DFT results

formula, space group, theory, remark, result
"glassy Te-Ge-Se-Sb (28 at.% Ge, 24 at.% Se and 14 at.% Sb, balance Te)", -, r2SCAN+rVV10, a learned potential made the glass, vibrational entropy S_vib at 300 K 5.45 k_B per atom; zero-point vibrational energy (ZPVE) 21.7 meV/atom
Pd6PtAu, P4/mmm, r2SCAN, -, hull distance 7 meV/atom; cohesive energy per atom 4.25 eV/atom; density of states at the Fermi level 1.26 per eV per atom; band-structure Sommerfeld coefficient γ_band 23.68 mJ/(mol K²); density 13.98 g/cm3; formation enthalpy with spin-orbit coupling -0.043 eV/atom
Zr2CdN, P63/mmc, "r2SCAN, harmonic, at constant volume", -, r2SCAN harmonic phonon heat capacity at 298 K 87.6 J/(mol K)
V5Cu, Cmmm, r2SCAN, -, hull distance 42 meV/atom; cohesive energy per atom 4.50 eV/atom; density of states at the Fermi level 0.91 per eV per atom; band-structure Sommerfeld coefficient γ_band 12.90 mJ/(mol K²); density 6.67 g/cm3
scandium monobromide (ScBr), R-3m, "PBEsol, harmonic, at constant volume", -, "constant-volume heat capacity at 298 K (PBEsol, harmonic approximation) 47.6 J/(mol K)"
Fe3Ga4, C2/m, r2SCAN, -, Cv (T = 50 K) 44.1 J/(mol K); Cv (T = 100 K) 105.0 J/(mol K); Cv (T = 200 K) 151.2 J/(mol K); Cv (T = 298 K) 163.1 J/(mol K); Cv (T = 600 K) 171.5 J/(mol K); Cv (T = 1000 K) 173.6 J/(mol K)
Sr2AgAu4Zn3, P-4m2, r2SCAN, -, hull distance 32 meV/atom; cohesive energy per atom 2.96 eV/atom; density of states at the Fermi level 0.43 per eV per atom; band-structure Sommerfeld coefficient γ_band 10.0 mJ/(mol K²); density 9.68 g/cm3; formation enthalpy with spin-orbit coupling -0.512 eV/atom
Sc4AlN3, P63/mmc, "r2SCAN, harmonic", -, "phonon entropy at 298 K calculated with r2SCAN 143.2 J/(mol K); frequency of the top phonon branch at Γ at the r2SCAN level, ignoring LO-TO splitting 602 cm-1; largest imaginary phonon frequency (r2SCAN, given as negative, 0 if none) 0 cm-1; lowest optical phonon frequency ω_opt(Γ) in r2SCAN (< 0 if imaginary) 56 cm-1; average phonon frequency ⟨ω⟩ calculated with r2SCAN 339 cm-1; vibrational zero-point energy at the r²SCAN level 63.1 meV/atom"
MgNi3O4, Pm-3m, "harmonic phonons (r2SCAN, with PBEsol+U's Born charges)", -, "upper-to-lower edge frequency ratio of the lowest phonon band gap (r2SCAN, 1 if no gap) 1; vibrational zero-point energy at the r²SCAN level 63.2 meV/atom; phonon entropy at 298 K calculated with r2SCAN 139.2 J/(mol K); r2SCAN harmonic phonon heat capacity at 298 K 158.4 J/(mol K); volumetric heat capacity at 298 K in the harmonic approximation (r2SCAN) 3.62 MJ/(m³·K)"
Sr2Ir3ZnSn4, P-4m2, r2SCAN, -, hull distance 78 meV/atom; cohesive energy per atom 4.41 eV/atom; density of states at the Fermi level 0.61 per eV per atom; band-structure Sommerfeld coefficient γ_band 14.5 mJ/(mol K²); density 9.46 g/cm3; formation enthalpy with spin-orbit coupling -0.450 eV/atom
Sc3ZrRh, C2/m, r2SCAN, -, hull distance 67 meV/atom; cohesive energy per atom 5.03 eV/atom; density of states at the Fermi level 0.94 per eV per atom; band-structure Sommerfeld coefficient γ_band 11.10 mJ/(mol K²); density 5.19 g/cm3
Sr2GaAl, P21/m, r2SCAN, -, hull distance 34 meV/atom; cohesive energy per atom 2.86 eV/atom; density of states at the Fermi level 0.78 per eV per atom; band-structure Sommerfeld coefficient γ_band 7.32 mJ/(mol K²); density 3.47 g/cm3
EuRhIr, Imma, r2SCAN, -, hull distance 0.0 meV/atom; cohesive energy per atom 5.47 eV/atom; density of states at the Fermi level 1.57 per eV per atom; band-structure Sommerfeld coefficient γ_band 11.07 mJ/(mol K²); density 13.52 g/cm3; formation enthalpy with spin-orbit coupling -0.571 eV/atom
InGa3P2As2, P-4m2, PBEsol, -, frequency of the lowest Γ-point optical mode (negative values denote imaginary frequencies) 51.53 cm-1; average linear thermal expansion coefficient at 300 K 5.432 10⁻⁶/K; Grüneisen coefficient at a temperature of 300 K 0.702; constant-pressure heat capacity (Cp) at 300 K 182.80 J/(mol K); entropy at 298.15 K 250.72 J/(mol K)
TiAuGa2, P4/mmm, r2SCAN, -, hull distance 0.0 meV/atom; cohesive energy per atom 3.87 eV/atom; density of states at the Fermi level 0.46 per eV per atom; band-structure Sommerfeld coefficient γ_band 4.32 mJ/(mol K²); density 10.04 g/cm3; formation enthalpy with spin-orbit coupling -0.438 eV/atom
ZnMnInS4, Imma, r2SCAN, -, hull distance 51 meV/atom; cohesive energy per atom 3.54 eV/atom; density of states at the Fermi level 0.16 per eV per atom; band-structure Sommerfeld coefficient γ_band 2.66 mJ/(mol K²); density 4.31 g/cm3